Calculated properties

HSE predicts that electrons trapped by the film itself in a-Si₂N₂O (remark: this method missed its lab check in oxides; a learned potential made the glass) has a trap level σ over sites (vertical transition -1 → 0, energies from E_v) of 0.73 eV and a trap level σ over sites (vertical transition -2 → -1, energies from E_v) of 0.66 eV.